Simulation summary

Q: What does SG4 give for MoCr2C in Cmcm?
A: The cell volume V (Z = 4) is 165.1 Å³.

Q: What does PBEsol+D3 give for AsCaMg2Sb in P3m1, No. 156?
A: The unit cell volume (5 atoms) is 123.2 Å³ and the volume per atom is 24.65 Å³.

Task: estimate the r2SCAN meta-GGA result for WAlC2 in P3m1.
Answer: unit cell volume 50.39 Å³, number of atoms in the cell 4 and volume per atom 12.60 Å³

Q: What does r2SCAN meta-GGA give for PdScSn in F-43m, No. 216?
A: The volume of the conventional unit cell is 259.7 Å³ and the number of atoms in the cell is 12.

Task: estimate the BEEF-vdW result for MoSe6SnZr in R3, No. 146.
Answer: unit cell volume (hexagonal axes, Z = 3) 736.0 Å³

Task: estimate the GGA-PBE result for NbO6Pb2Sn in P4/mmm, No. 123.
Answer: unit cell volume 143.3 Å³ and number of atoms in the cell 10

Task: estimate the r2SCAN meta-GGA result for NaAg2Cu2Fe5Se10 in P222.
Answer: unit cell volume (Z = 2) 1028 Å³ and volume per atom 25.70 Å³

Q: What does r2SCAN+SOC give for MoNNb in P4/nmm, No. 129?
A: The unit cell volume is 74.49 Å³ and the number of atoms in the cell is 6.

Task: estimate the HSE06 hybrid DFT result for Ba4P2S in Fd-3m, No. 227.
Answer: unit cell volume 2355 Å³ and number of formula units Z 8

Task: estimate the r2SCAN+rVV10 result for epsilon-MoO3.
Answer: unit cell volume 98.80 Å³ and number of formula units Z 2

Task: estimate the r2SCAN meta-GGA result for Al5CuRh6 in Cmmm, No. 65.
Answer: unit cell volume (24 atoms) 314.2 Å³ and volume per atom 13.09 Å³

Task: estimate the HSE06 hybrid DFT result for ordered In0.5Sc0.5N in P3m1, No. 156.
Answer: unit cell volume 224.2 Å³ and number of atoms in the cell 16